First-principles data

[r2SCAN meta-GGA] LiLaGeO4 [Pbcn]: electron DOS mass mde = 0.58 m_e, effective density of states at the conduction band edge at room temperature = 1.1e+19 per cm³, E_CB2 − E_CB1 = 0.30 eV, hole effective mass mh* = 4.5 m_e, m*_DOS,h = 4.1 m_e, effective density of states in the valence band at room temperature = 2.1e+20 per cm³
[r2SCAN meta-GGA] Cs₃Cu₅O₄ [P2₁/c]: electron DOS mass mde = 1.5 m_e, effective density of states at the conduction band edge at room temperature = 4.6e+19 per cm³, E_CB2 − E_CB1 = 0.00 eV, hole effective mass mh* = 6.7 m_e, m*_DOS,h = 8.2 m_e, effective density of states in the valence band at room temperature = 5.9e+20 per cm³